Computed values

With r2SCAN, we obtain for Mn2Pd8Te [C2/m] a largest magnetic moment from the spin density integrated over an atomic sphere of 4.13 μB.
With r2SCAN with HSE06 band edges, we obtain for the point defect O_i in K2Zr(BO3)2 [R-3m] a (1+/0) donor level above the valence band of 0.21 eV, a (1+/0) donor level below the conduction band of 5.08 eV, a (0/2-) transition level above the valence band of 2.33 eV and a (0/2-) transition level below the conduction band of 2.96 eV.
With PBEsol, we obtain for NbRuAl2 [P4/mmm] a lowest optical phonon frequency at Γ (imaginary shown as negative) of 142.7 1/cm, an e-ph resistivity at 300 K (I ∥ ab) of 16.21 uOhm cm, a c-axis resistivity due to electron-phonon scattering at 300 K of 16.96 uOhm cm, a total EPC strength λ of 0.443 and an average distance an electron travels between collisions at 300 K of 6.608 nm.
With r2SCAN, we obtain for La2PdScO6 [C2/m] a La 5d orbital occupancy per atom of 1.1, an occupied La 5d band centre relative to the VBM of -3.60 eV, a La 4f orbital occupancy per atom of 0.2, an occupied La 4f band centre relative to the VBM of -2.73 eV, a Pd 4d orbital occupancy per atom of 8.1 and an occupied Pd 4d band centre relative to the VBM of -3.44 eV.
Calculations on holes in hexagonal GeSb2Te4 [R-3m] with HSE06 + SOC yield a thermopower at 900 K for a doping level of 1e+18 cm⁻³ of 69 μV/K, a thermopower at 900 K for a doping level of 1e+19 cm⁻³ of 213 μV/K, a thermopower at 900 K for a doping level of 1e+20 cm⁻³ of 223 μV/K and a thermopower at 900 K for a doping level of 1e+21 cm⁻³ of 88 μV/K.
With LAK, we obtain for PbZrO3 [Amm2] a me* of 0.36 m_0.
With DD-RSH-CAM, we obtain for the point defect F_O in shcherbinaite (V2O5) (site 4e at 0.25 0.1 0.49) (remark: further charges may be stable) an E_rel (e⁻ capture at q = +1) of 1.10 eV and a ⟨ħω⟩ (e⁻ capture, initial q = +1) of 108 meV.
With r2SCAN-L, we obtain for the (1 0 0) surface plane of CoNi4 [C2/m] (10.6 Å film) a work function Φ of 4.77 eV.
With r2SCAN, we obtain for Hf3Au8In13 [R3m] a volume per atom of 23.0 Å^3/atom.
Calculations on L10 CoNi (started as Cmmm) with MS1 yield a volume per atom of 10.6 Å^3/atom.
With r2SCAN, we obtain for Sr6Ca5Mg [Immm] a volume per atom of 47.5 Å^3/atom.
Calculations on CsCdP3O9 [Pnma] with r2SCAN + SOC yield a magnitude of the valence-band spin splitting of 0.00 meV, a spin-splitting parameter α of the valence band of 0.00 eV Å, a conduction-electron spin splitting of 0.00 meV and a spin-splitting parameter α of the conduction band of 0.00 eV Å.
With r2SCAN+rVV10, we obtain for Rb2PtH2 [R-3m] a cohesive energy with SOC of 2.69 eV per atom.
Calculations on the (21-30) surface plane of 2H-AgInO2 (AgO2-terminated, with 2 In beneath) with r2SCAN yield a surface formation energy of 0.99 J/m².
With MS2, we obtain for CdGaAsSe [R3m] a calculated Eg of 0.53 eV.
With r2SCAN+rVV10, we obtain for Ba2ZnSbAs [P21/m] (at 300 K) a median MFP of heat-carrying phonons of 14 nm, a median group velocity vg of the heat carriers of 1.5 km/s and a median heat-carrier lifetime of 8.9 ps.
With r2SCAN, we obtain for Mn2Zn5 [C2/c] an elastic stiffness C46 of -3.1 GPa.
Calculations on Cs2SrGeBr6 [Fm-3m] with r2SCAN + SOC yield a magnitude of the valence-band spin splitting of 0.00 meV, a spin-splitting parameter α of the valence band of 0.00 eV Å, a conduction-electron spin splitting of 0.00 meV and a spin-splitting parameter α of the conduction band of 0.00 eV Å.
With r2SCAN+rVV10, we obtain for the ZrSe2/PtSTe vdW heterojunction (remark: unreliable, as it has next to no gap) an E_bind of 15.05 meV/Å², a separation between the two sheets of 3.603 angstrom and an interfacial dipole shift of 0.276 eV.
Calculations on Se on Sb's site in Zr2Pt2GaSb [I-42d] with r2SCAN with HSE06 band edges yield a number of singly occupied orbitals in the +1 charge state of 0.00 and a number of singly occupied orbitals in the 0 charge state of 1.
With r2SCAN + SOC, we obtain for n-type carriers in Ca2PN3 [Cmce] a thermopower at 600 K for a doping level of 1e+18 cm⁻³ of -592 μV/K, a thermopower at 600 K for a doping level of 1e+19 cm⁻³ of -396 μV/K, a thermopower at 600 K for a doping level of 1e+20 cm⁻³ of -223 μV/K and a thermopower at 600 K for a doping level of 1e+21 cm⁻³ of -104 μV/K.
Calculations on the (0001) surface plane of Ir [P63/mmc] (15.5 Å film) with r2SCAN yield a mean nearest-neighbour (NN) spacing of 2.697 angstrom, a height difference between the highest and lowest nuclei in the film of 13.22 angstrom and a minimum atomic pair distance r_min of 2.686 angstrom.
Calculations on the point defect O_S in α-HgS (in the growth that favours it most) with r2SCAN+rVV10 with HSE06 band edges yield a midgap formation energy of 1.18 eV.
With r2SCAN, we obtain for TiMoN2 [P4/mmm] a mean atoms-in-molecules (AIM) charge on Ti of 1.83 e, a mean atoms-in-molecules (AIM) charge on Mo of 1.62 e and a mean atoms-in-molecules (AIM) charge on N of -1.73 e.